{"formula": "Co3Mn", "sg": "P4/mmm, tetragonal", "xc": "MACE-MPA-0 (machine-learned potential)", "unit cell volume [Å³]": 46.03, "number of atoms in the cell": 4}
{"formula": "Ga4Tl4SeSTe6", "sg": "Amm2, orthorhombic", "xc": "DFT (PBE)", "unit cell volume [Å³]": 993.4, "number of atoms in the cell": 32}